Ru2Al3 (space group I4/mmm), aluminum diffusion via vacancies, path: the easiest that leads in all three directions by r2SCAN on a learned potential's paths → migration energy for three-dimensional diffusion 2.28 eV
CdGa2SnAs4 (space group I-42m), As migration by the interstitial mechanism, path: the easiest that leads in all three directions by r2SCAN+rVV10 on a learned potential's paths → migration energy for three-dimensional diffusion 0.83 eV